First-principles data

Crystal; Symmetry; Theory; Result
tetragonal BiSrO2Br; P4/mmm, no. 123; r²SCAN+rVV10; total spin moment 0.00 μB per formula unit
cubic Ta63HfN64; Fm-3m, no. 225; GGA-PBEsol; total spin moment 0.00 μB/formula unit